Calculated properties

Crystal; Space group; Theory; Result
monoclinic Ba₂Ru₃O₁₀; C2/m, No. 12; r²SCAN; "hole mass parallel to the c-axis 1.1 mₑ; effective mass of holes in the b direction 4.4 mₑ"
tetragonal Rb₄NaCu₃F₁₂; I4/mmm, No. 139; r²SCAN; "m_h (∥ ab) 0.73 mₑ; hole mass parallel to the c-axis 3.5 mₑ"
triclinic BaCoRuO₅; P-1, No. 2; r2SCAN+U; "hole eff. mass (20° from c) 1.1 mₑ; effective hole mass 25° away from the [011] direction 2.1 mₑ; hole effective mass at 3° from the a* axis 3.1 mₑ"
Nb3W(PO4)6; R3; r2SCAN+U; hole mass parallel to the c-axis 22 mₑ
orthorhombic CH₃N₅OZn; Pbcm, No. 57; r2SCAN+rVV10; "hole mass parallel to the c-axis 2.1 mₑ; hole effective mass along a 6.6 mₑ; effective mass of holes in the b direction 28 mₑ"
monoclinic BaCuSiTe₃; Pc, No. 7; r2SCAN+rVV10; "hole effective mass along a 0.63 mₑ; effective mass of holes in the b direction 2.1 mₑ; m_h* (⊥ ab plane) 4.5 mₑ"
orthorhombic Hg₂ZnS₃; Cmc2₁, No. 36; r²SCAN; "hole effective mass along a 0.70 mₑ; effective mass of holes in the b direction 0.82 mₑ; hole mass parallel to the c-axis 1.4 mₑ"
trigonal Hg₃O₂(SO₄); P3₁, No. 144; r²SCAN; "m_h (∥ ab) 2.1 mₑ; hole mass parallel to the c-axis 8.9 mₑ"